Calculated properties

Compound & Space group & System & Theory & Remark & Result \\
\hline
HoNiAl2 & Cmcm, no. 63 & - & r2SCAN & - & G-modulus 64.9 GPa; tensile modulus 160 GPa; lateral contraction ratio ν 0.23; density 6.63 g/cc; B 99.1 GPa; universal anisotropy factor AU 0.51 \\
LiBaB9O15 & R3c & - & r2SCAN & without LO-TO splitting & highest optical phonon frequency at Γ 1542 cm⁻¹ \\
Sb2ScAlO6 & R3m, no. 160 & - & SevenNet-l3i5+D3(BJ) (machine-learned potential) & - & C44 23.85 GPa; highest Γ-point phonon frequency of the simulation cell 752.5 cm⁻¹; ΔE_mix vs. R3m SbAlO3 and R3m SbScO3 7.670 meV atom⁻¹; Hill-averaged Poisson ratio 0.316; aggregate compressional wave velocity VP 5.275 km s⁻¹; isotropic aggregate VS 2.736 km s⁻¹ \\
IrPd4Zn5 & P4/mmm, no. 123 & - & r2SCAN & - & orbital-resolved DOS at EF for Ir 5d (eV⁻¹ per Ir atom) 0.25; orbital-resolved DOS at EF for Pd 4d (eV⁻¹ per Pd atom) 0.17; orbital-resolved DOS at EF for Zn 3d (eV⁻¹ per Zn atom) 0.008 \\
ordered Rb0.5Li1.5Se & C2/m, no. 12 & - & HSE06 & - & calculated smallest valence-to-conduction band separation at the same k-point 3.52 eV; calculated energy gap including spin-orbit interaction 3.46 eV \\
In3AsSe3 & Cm, no. 8 & - & GW (G0W0@r²SCAN) & - & calculated smallest valence-to-conduction band separation at the same k-point 1.12 eV; quasiparticle renormalization factor Z at the VBM 0.74; quasiparticle weight at the conduction band minimum 0.79; calculated energy gap including spin-orbit interaction 1.11 eV; calculated smallest direct gap including spin–orbit coupling (SOC) 1.11 eV \\
La7Ga3N2 & Cmmm, no. 65 & - & r2SCAN & - & La–N nearest-neighbor distance 2.48 Å; La–Ga nearest-neighbor distance 3.31 Å \\
Sc5CoBi2 & Pbam, no. 55 & - & r2SCAN & - & orbital-resolved DOS at EF for Sc 3d (eV⁻¹ per Sc atom) 0.54; orbital-resolved DOS at EF for Co 3d (eV⁻¹ per Co atom) 0.15; orbital-resolved DOS at EF for Bi 6s (eV⁻¹ per Bi atom) 0.008; orbital-resolved DOS at EF for Bi 6p (eV⁻¹ per Bi atom) 0.059 \\
GdYb(PO4)2 & I-4m2 & - & r2SCAN & - & valence-band hole effective mass within the ab plane 4.4 m₀; c-axis hole effective mass 10 m₀ \\
Li2Ba2USe5 & C2/m, no. 12 & - & r²SCAN+rVV10 & - & maximum local spin magnetic moment μ_spin within a sphere 2.01 μ_B \\
wolframite InNbO4 (11-1) on top of hexagonal CdSe (10-10) & - & - & r²SCAN+rVV10 & - & interface separation energy 0.564 J/m2; minimum distance across the interface d_min 2.26 Å; interface dipole 0.139 eV \\
SnGeTeSe & Pmn21 & - & HSE06 & - & calculated band gap 0.85 eV \\
LaHfIn6 & P4/mmm & - & r2SCAN & - & abs. cross section per particle volume (small sphere in water, 400–700 nm) 14 μm²/μm³; abs. cross section per particle volume (small sphere in water, 700–1350 nm) 4.2 μm²/μm³ \\
single-layer MoS2 covered by a-Zr0.8Ga0.2O1.9 & - & - & dielectric-dependent PBE0 & a learned potential made the glass; this method failed its lab check & calculated band gap of the dielectric 5.533 eV \\
Fe2Ni4MgHgN2 & I4/mmm, no. 139 & - & r2SCAN & - & electronic density of states near the Fermi level (within about 0.4 eV) 0.531 states/eV per atom; electron spin polarization in an energy window around EF -33.31 %; highest Γ-point phonon frequency of the simulation cell 706.3 cm⁻¹; maximum local spin moment 2.510 μ_B; ΔE_mix vs. P4/mmm FeNi2HgN and P4/mmm FeNi2MgN 10.65 meV atom⁻¹ \\
La6SiP2Se3 & C2/m, no. 12 & - & r²SCAN+rVV10 & - & unscreened Drude ħω_p 3.58 eV; minimum unscreened ħω_p over polarizations 3.41 eV; energy of the lowest-lying plasmon 12.27 eV; αs (opaque sample) 67 %; daylight transmission at 10 nm thickness 62 %; width of the photon-energy range with hyperbolic dispersion 0.00 eV \\
amorphous Si81B19 oxynitride with 55% N & - & - & r2SCAN & a learned potential made the glass & zero-frequency dielectric constant 6.187 \\
Ge4TeSe3 & R3m & - & PBEsol & doubtful: differences from other cells or methods may come from unequal k-meshes, smearings or other settings & average linear thermal expansion coefficient at 300 K 13.79 10⁻⁶/K; overall Grueneisen parameter (T = 300 K) 1.026 \\
CoRh6Zn & C2/m, no. 12 & - & r2SCAN & - & EFG Vzz (Co) 3.61 ×10²¹ V/m²; asymmetry parameter of the electric field gradient at Co 0.10; magnitude of e²qQ/h at the Co site 36.7 MHz; highest nuclear quadrupole resonance frequency of cobalt 7.85 MHz; EFG Vzz (Zn) -0.16 ×10²¹ V/m²; asymmetry parameter of the electric field gradient at Zn 0.91 \\
AgCu2PSe4 & I-42m, no. 121 & temperature: 600, bands: hse06, carriers: holes, doping: 19 & r²SCAN's bands fitted to HSE06's (with spin-orbit coupling) & - & HSE06 band gap of the underlying bands, including spin–orbit coupling 1.22 eV \\
Ni5AuZn4 & P4/mmm, no. 123 & - & r2SCAN & - & orbital-resolved DOS at EF for Ni 3d (eV⁻¹ per Ni atom) 0.70; orbital-resolved DOS at EF for Au 5d (eV⁻¹ per Au atom) 0.11; orbital-resolved DOS at EF for Zn 3d (eV⁻¹ per Zn atom) 0.010 \\
CoNiSi & Pnma & - & r2SCAN & - & orbital-resolved DOS at EF for Co 3d (eV⁻¹ per Co atom) 0.89; orbital-resolved DOS at EF for Ni 3d (eV⁻¹ per Ni atom) 0.41; orbital-resolved DOS at EF for Si 3p (eV⁻¹ per Si atom) 0.17 \\
CaAuScTe3 & Cmcm, no. 63 & - & r²SCAN+rVV10 & - & EFG Vzz (Ca) -0.80 ×10²¹ V/m²; asymmetry parameter of the electric field gradient at Ca 0.47; magnitude of e²qQ/h at the Ca site 0.793 MHz; highest nuclear quadrupole resonance frequency of calcium 0.166 MHz; EFG Vzz (Sc) 2.09 ×10²¹ V/m²; asymmetry parameter of the electric field gradient at Sc 0.57 \\
ZrFe5 & P6/mmm, no. 191 & - & r2SCAN & - & atomic volume 13.9 Å3/atom \\